Calculated properties

Compound, Theory, Remark, Result
BaTi2O5(10-1) on a tetragonal BaTiO3(110) substrate, r2SCAN+rVV10, -, ideal work of separation (W_sep) 2.10 J/m²; shortest film–substrate distance 1.88 Å; interfacial dipole 0.180 eV
Ir(110) on a Sc2O3(110) substrate, r2SCAN+rVV10, this method failed a lab check: work of separation, ideal work of separation (W_sep) 2.02 J/m²
Fe3Al(111) on a Pr(0001) substrate, r2SCAN+rVV10, -, ideal work of separation (W_sep) 2.88 J/m²; shortest film–substrate distance 2.58 Å; contact potential across the interface 0.45 eV
Pnma MgB4(100) on R-3m GeSb2Te4(0001), r2SCAN+rVV10, -, ideal work of separation (W_sep) 0.49 J/m²; shortest film–substrate distance 2.58 Å